{"formula": "ordered RbGe₀.₇₅Si₀.₂₅", "sg": "P-43n, no. 218", "xc": "r2SCAN meta-GGA", "volume [Å³/atom]": 36.0}
{"formula": "Sr₃IrGa₃", "sg": "C2/m, no. 12", "xc": "r2SCAN meta-GGA", "volume [Å³/atom]": 27.1}